Computed values

Na2LiBr3 [Immm] by r2SCAN+rVV10 → cell volume per atom 23.9 Å3/atom
La$_2$Cu$_2$Ga [C2/m], Au replacing Cu, substitution level 1/14 by r2SCAN meta-GGA → ΔE$_{sub}$ -1.08 eV
EuCdGeS$_4$ [Ama2] by DFT (PBE) → cell volume per atom 24.4 Å3/atom
pentatitanium trisilicide [I4/mcm] by r2SCAN meta-GGA (remark: metallic, and in good metals electrons carry most of the heat) → B/G 1.53, longitudinal sound velocity v$_L$ 7.78 km/s, transverse sound velocity 4.59 km/s, mean acoustic wave velocity 5.09 km/s, θ$_D$ 609 K, minimum lattice thermal conductivity 1.5 W/(m K) [measured: Ti5Si3 (P63/mcm): Debye temperature 506 K]
Ba2PdAuAl6 [R-3m] by r2SCAN meta-GGA → ΔH$_f$ -0.51 eV/atom
YSbS3 [P21/m], Sn on Sb's site by r2SCAN+rVV10 with HSE06 band edges → number of singly occupied orbitals in the +1 charge state 0.00, number of singly occupied orbitals in the 0 charge state 1, number of singly occupied orbitals in the -1 charge state 0.00
V$_6$Cr$_5$Mn [Immm] by r2SCAN + spin-orbit coupling → magnetic anisotropy constant K 0.0072 MJ/m³, anisotropy energy E$_{ani}$ 0.0006 meV per magnetic atom, spin magnetisation 0.26 T
La$_3$Cu$_2$Si$_3$ [Cmcm] by r2SCAN meta-GGA → bulk modulus B$_0$ 74 GPa
Ca$_3$Sn$_4$Te$_8$ [C2/m] by r2SCAN+rVV10 → PDOS(E$_F$) of calcium 3d orbitals per eV per atom of Ca 0.088, PDOS(E$_F$) of tin 5s orbitals per eV per atom of Sn 0.22, PDOS(E$_F$) of tin 5p orbitals per eV per atom of Sn 0.062, PDOS(E$_F$) of tellurium 5s orbitals per eV per atom of Te 0.005, PDOS(E$_F$) of tellurium 5p orbitals per eV per atom of Te 0.24
Hf4ZnAl [C2/m] by r2SCAN meta-GGA → cell volume per atom 19.9 Å3/atom
K$_2$MgV$_2$O$_7$ [P4$_2$/mnm] by r2SCAN meta-GGA → vibrational contribution to the free energy at 50 K 68 meV atom⁻¹, vibrational contribution to the free energy at 100 K 65 meV atom⁻¹, vibrational contribution to the free energy at 200 K 52 meV atom⁻¹, vibrational contribution to the free energy at 298 K 32 meV atom⁻¹, vibrational contribution to the free energy at 600 K -67 meV atom⁻¹, vibrational contribution to the free energy at 1000 K -252 meV atom⁻¹
CoAuAgIn [I$\bar{4}$m2] by r2SCAN+rVV10 → net magnetic moment μ 0.00 Bohr magnetons per atom
AgPS$_3$ [C2/m] by r2SCAN + spin-orbit coupling → intrinsic σ/τ at 900 K 0.00079 ×10¹⁸ per Ω m s
NASICON-type CuTi$_2$(PO$_4$)$_3$ by r2SCAN meta-GGA → hull distance 13 meV atom⁻¹, cohesion energy 5.75 eV/atom, calculated density 3.33 g/cm^3
chalcopyrite NaPN2 [I-42d] by a thermal average over PBEsol's bands (fitted to HSE06's) → valence-band conductivity effective mass based on HSE06 bands 2.048 m_0
Ca(HF2)2 [Fddd], electrons by r2SCAN + spin-orbit coupling → peak τ-scaled power factor σS²/τ at 300 K 3.2 ×10¹⁰ W/(m K² s), peak τ-scaled power factor σS²/τ at 600 K 8.9 ×10¹⁰ W/(m K² s), peak τ-scaled power factor σS²/τ at 900 K 16 ×10¹⁰ W/(m K² s)